ScTiNi4 (space group #216) | r²SCAN | volume of the conventional unit cell 307.4 Å³ | number of atoms in the cell 24 | volume per atom 12.81 Å³
Mg2LiNi3In2 (space group #115) | PBEsol | volume of the conventional unit cell (Z = 1) 117.8 Å³
LaPtNiAl (space group #160) | HSE06 | volume of the conventional unit cell (hexagonal axes, 12 atoms) 237.0 Å³ | volume per atom 19.75 Å³
ordered Ga0.5Al0.5N (space group #187) | r²SCAN | volume of the conventional unit cell (4 atoms) 41.75 Å³
Yb2Co17 (space group P63/mmc) | r²SCAN | volume of the conventional unit cell 472.7 Å³ | number of atoms in the cell 38
TiNiCo2 (space group P4/mmm) | r²SCAN (remark: doubtful) | volume of the conventional unit cell 46.28 Å³ | number of atoms in the cell 4
K4OBrI (space group #107) | PBEsol | volume of the conventional unit cell 452.8 Å³ | number of formula units Z 2
CrNbS4 (space group #187) | LDA (remark: doubtful) | volume of the conventional unit cell 98.77 Å³ | number of atoms in the cell 6 | volume per atom 16.46 Å³
Ni2B (space group P63/mmc) | rMS-RPBEl | volume of the conventional unit cell (Z = 2) 54.53 Å³ | volume per atom 9.089 Å³
TaNiGa (space group #107) | MACE-MPA-0 (machine-learned potential) | volume of the conventional unit cell (6 atoms) 85.35 Å³
CsKWO4 (space group #63) | r²SCAN | volume of the conventional unit cell (28 atoms) 613.2 Å³ | volume per atom 21.90 Å³
Rb3TbY2S6 (space group #12) | r2SCAN+rVV10 | volume of the conventional unit cell (Z = 2) 648.7 Å³